{"formula": "ferroelectric NbLiO3", "sg": "R3c", "case": "temp. 300 K", "xc": "r2SCAN", "median free path (heat carriers) [nm]": 14, "median speed (heat carriers) [km/s]": 3.7, "median lifetime (heat carriers) [ps]": 3.4}
{"formula": "IrNiSbO6", "sg": "P42nm", "xc": "r2SCAN+U", "bulk over shear modulus": 2.08, "longitudinal sound speed [km/s]": 6.66, "transverse sound speed [km/s]": 3.60, "mean sound speed [km/s]": 4.02, "Debye temperature [K]": 541, "minimum lattice thermal conductivity [W/(m K)]": 1.6}
{"formula": "Y3O4Br", "sg": "Cmcm", "case": "C replacing O (C_O), 8f site at (0, 0.27, 0.09)", "xc": "r2SCAN with HSE06 band edges", "remark": "further charges may be stable", "unpaired electrons (charge +4)": 0.00, "unpaired electrons (charge +3)": 1, "unpaired electrons (charge +2)": 2, "unpaired electrons (charge +1)": 1, "unpaired electrons (charge 0)": 2, "unpaired electrons (charge -1)": 1}
{"formula": "Ca6Si2NH", "sg": "P21/c", "xc": "r2SCAN", "hole mass (at 15° from the normal to the bc plane) [m_e]": 0.61, "hole mass (along b) [m_e]": 0.63, "hole mass (at 15° from c) [m_e]": 0.70}